Formula & Space group & Method & Result \\
\hline
MoPt5Zn4 & P4/mmm & r²SCAN & nearest neighbours (Pt–Zn) 2.67 Å; nearest neighbours (Mo–Pt) 2.76 Å \\
HgNiCoF6 & P-31c & r2SCAN+U & nearest neighbours (Ni–F) 2.01 Å; nearest neighbours (Co–F) 2.04 Å; nearest neighbours (Hg–F) 2.32 Å \\
Na3La2YS6 & C2/m & r²SCAN & nearest neighbours (Y–S) 2.77 Å; nearest neighbours (La–S) 2.88 Å; nearest neighbours (Na–S) 2.93 Å \\
Fe2IrCu & P4/mmm & r²SCAN & nearest neighbours (Fe–Cu) 2.56 Å; nearest neighbours (Fe–Ir) 2.56 Å \\